Calculated properties

formula & space group & functional & result \\
\hline
KNaBeGeCl₆ & R3, #146 & DFT-PBEsol & volume of the conventional unit cell (hexagonal axes) 813.6 Å³; number of formula units Z 3; volume per atom 27.12 Å³ \\
LaCuO₂ & P6₃/mmc, #194 & DFT-r2SCAN & unit cell volume 144.7 Å³; number of formula units Z 2; volume per atom 18.09 Å³ \\
Co₂Ni₂GeSi & P4mm, #99 & DFT-PBEsol & unit-cell volume (6 atoms) 67.94 Å³; volume per atom 11.32 Å³ \\
alpha-Li₃Sb & - & RPBE+D3 & cell volume 152.7 Å³; number of formula units Z 2 \\
VHI₄ & C2/c, #15 & r²SCAN+U+rVV10 & conventional cell volume (Z = 4) 894.0 Å³ \\
NaAgMoO₄ & Imma, #74 & DFT-HSE06 & volume of the unit cell 398.2 Å³; number of atoms in the cell 28 \\
BiIn₃Te₆ & P2₁/m, #11 & r²SCAN+rVV10 & unit cell volume (Z = 8) 2826 Å³; volume per atom 35.32 Å³ \\
MgCd₂Se₂S & P2₁, #4 & DFT-r2SCAN & unit cell volume 321.0 Å³; number of formula units Z 2 \\
FrPaAs₂ & R3̄m, #166 & r²SCAN+rVV10 & unit cell volume (hexagonal axes, 12 atoms) 402.2 Å³ \\
CsCl-type ZrIr & - & DFT-r2SCAN & cell volume V (2 atoms) 35.72 Å³ \\
Cu3GeO4 & Cm & rev-vdW-DF2 & unit-cell volume (16 atoms) 178.6 Å³; volume per atom 11.16 Å³ \\
InAlP₂ & F4̄3m, #216 & DFT-PBE & conventional cell volume (64 atoms) 1505 Å³ \\
BaMg₂Ag₂ & I4/mmm, #139 & DFT (LDA) & cell volume V (10 atoms) 242.3 Å³ \\
Sc2Ag2Cu2InGa & P-4m2 & DFT (LDA) & unit cell volume (8 atoms) 127.6 Å³ \\
PtIr2Si2 & P-3m1 & TM & conventional cell volume (5 atoms) 71.49 Å³ \\
Au₂TiSi & Cmcm, #63 & DFT-r2SCAN & unit-cell volume (Z = 36) 2324 Å³ \\